compound; symmetry; theory; result
Hf2NbTa2C5; Imm2; PET-OMAD-S (machine-learned potential); "unit-cell volume 228.3 Å³; number of formula units Z 2"
NbCo2Te3; P21/m; rVV10; "unit-cell volume (12 atoms) 281.6 Å³; volume per atom 23.47 Å³"
ZrS2I2; C2/m; r2SCAN+D3(BJ); "unit-cell volume 632.2 Å³; number of formula units Z 4"
cadmium metastannate (CdSnO3); Cm; PBE; "unit-cell volume 297.8 Å³; number of formula units Z 4"
Sr2Ca3Zn2; C2/m; r2SCAN; "unit-cell volume (Z = 2) 513.2 Å³; volume per atom 36.65 Å³"
Cu8Co; I4/mmm; PBEsol; "unit-cell volume 201.6 Å³; number of atoms in the cell 18; volume per atom 11.20 Å³"
TbCdSn2; P4/mmm; r2SCAN; "unit-cell volume 98.88 Å³; number of formula units Z 1"
Pb5C2Ge2Sn; R3m; r2SCAN; "unit-cell volume (hexagonal axes, Z = 3) 771.4 Å³; volume per atom 25.71 Å³"
Sr2Ni4Si3; I-4m2; PET-OMat-S (machine-learned potential); "unit-cell volume 319.2 Å³; number of atoms in the cell 18"
ordered W0.5Mo0.5B2; P-6m2; r2SCAN; "unit-cell volume 57.18 Å³; number of atoms in the cell 6; volume per atom 9.530 Å³"
Cs5CuBi2; R-3m; PBEsol; "unit-cell volume (hexagonal axes, Z = 3) 1067 Å³; volume per atom 44.47 Å³"
TiCoIr; Imma; r2SCAN; "unit-cell volume (12 atoms) 165.5 Å³; volume per atom 13.79 Å³"
TiW4; R-3m; PET-OMat-S (machine-learned potential); "unit-cell volume (hexagonal axes) 241.1 Å³; number of formula units Z 3; volume per atom 16.08 Å³"
RbKSe3; Cmc21; r2SCAN+rVV10; "unit-cell volume 627.0 Å³; number of formula units Z 4"
In4AuCu; I422; AM05; "unit-cell volume 248.5 Å³; number of atoms in the cell 12; volume per atom 20.71 Å³"
NaLiGeTeO6; R3; PET-MAD-S 1.6 (machine-learned potential); "unit-cell volume (hexagonal axes) 348.3 Å³; number of formula units Z 3; volume per atom 11.61 Å³"